Simulation summary

* Mg₂LaAsS₅ (space group P1̄, no. 2): PET-MAD, harmonic, at constant volume, on a structure that the potential relaxed and DFT didn't harmonic heat capacity at 298 K by a learned potential 206.1 J/(mol K)